- Pb$_3$Se$_5$Sn$_3$Te (P3m1, #156): SCAN+rVV10 cell volume V (12 atoms) 348.6 Å³, volume per atom 29.05 Å³
- O$_3$W (I-42d, #122): r2SCAN+rVV10 volume of the unit cell (32 atoms) 535.4 Å³
- C$_8$H$_{20}$NiO$_8$ (P-1, #2): r2SCAN+rVV10 cell volume V (Z = 1) 286.8 Å³
- CoSc$_3$ (Pnma, #62): DFT (r2SCAN) unit cell volume 651.2 Å³, number of formula units Z 8
- chalcopyrite BeSnAs2 (I-42d): DFT (r2SCAN) unit cell volume (Z = 4) 355.8 Å³, volume per atom 22.24 Å³
- hexagonal CdTe: Stillinger-Weber (force field) unit-cell volume 136.0 Å³, number of formula units Z 2, volume per atom 33.99 Å³
- C$_5$MoTi$_4$ (I4/m, #87): GFN1-xTB (tight binding) unit cell volume 197.0 Å³, number of formula units Z 2, volume per atom 9.852 Å³
- Ge$_2$Sc (Fmmm, #69): MACE-MPA-0 (machine-learned potential) (remark: doubtful: it relaxed to a cell whose proportions differ from the given one's by over 8%) volume of the conventional unit cell (12 atoms) 230.3 Å³